r2SCAN predicts that hexagonal Ba₂(HF)₃(AsF₆)(BF₄)₂F (P6₃/mmc) has a nearest neighbours (H–F) of 1.00 Å, a nearest neighbours (B–F) of 1.40 Å, a nearest neighbours (As–F) of 1.74 Å and a nearest neighbours (Ba–F) of 2.67 Å.